| Formula | Symmetry | System | Theory | Remark | E_form [eV] |
|---|---|---|---|---|---|
| pentahydroborite (CaB2O(OH)6·2H2O) | - | neutral O vacancy, under O-rich conditions, 2i site with fractional coordinates 0.36, 0.91, 0.35 | r2SCAN+rVV10 | - | 3.77 |
| NpAs2 | P4/nmm | neutral Np vacancy, 24-atom cell, As-rich | MACE-MPA-0 (machine-learned potential) | - | 2.18 |
| Y2Nb2C3 | P-1, triclinic | neutral Y on the Nb site, 35-atom cell, chemical potentials of the pure elements | r2SCAN+D3(BJ)-ATM | doubtful: it includes the strain energy of another functional's geometry | 0.82 |
| TaCr3Al2C2 | P3m1 | neutral O interstitial, 32-atom cell, from the pure elements | TM | doubtful: it includes the strain energy of another functional's geometry | -2.32 |
| Fe7Ni | R-3m | neutral Fe vacancy (site 1 of 4), 32-atom cell, Fe-rich | SevenNet-l3i5 (machine-learned potential) | - | 1.50 |
| FePdNi | I4mm | neutral Fe vacancy, 27-atom cell, from the pure elements | DFT-r2SCAN | - | 1.64 |
| CdZn5S6 | Cm | neutral S vacancy (site 5 of 6), 24-atom cell, from the pure elements | PBEsol+D3(BJ) | doubtful: it includes the strain energy of another functional's geometry | 3.81 |
| TiMnGe | P-62m, hexagonal | neutral Ge vacancy, 1a position, fractional coordinates 0, 0, 0, germanium-rich environment | DFT-r2SCAN | - | 1.98 |
| Tl2VF6 | Fm-3m, cubic | neutral Tl on the vanadium site, 36-atom cell, chemical potentials of the pure elements | r2SCAN+rVV10 | doubtful: the reference from which the result counts may be unsound | 5.65 |
| Ca2N | R-3m, rhombohedral | neutral N vacancy, 36-site supercell, μ_N at the N-rich limit | DFT-PBEsol | - | 2.56 |
| Pt5Al3 | Pbam, orthorhombic | neutral Pt vacancy, 2a position, fractional coordinates 0, 0, 0, platinum-rich environment | DFT-r2SCAN | - | 1.41 |
| Ba3SrNb2O9 | P6_3/m, hexagonal | neutral Nb vacancy, niobium-rich environment | DFT-r2SCAN | - | 13.50 |